pirquitasite (SnZnAg$_{2}$S$_{4}$) (space group #82); the Wannier-Mott model (on r2SCAN's masses and permittivity) (remark: by the Wannier-Mott model); calculated E$_{b}$ of the optical-gap exciton: 0.03 eV